Calculated properties

NaICl6 (R-3, No. 148) by r2SCAN-L -> computed VBM–CBM gap 2.5 eV
Cu2O3 (copper(III) oxide) (Fdd2, No. 43), vacant copper site, in equilibrium with the competing phases the host would decompose into by r2SCAN with HSE06 band edges -> defect formation enthalpy with the Fermi energy at midgap 1.52 eV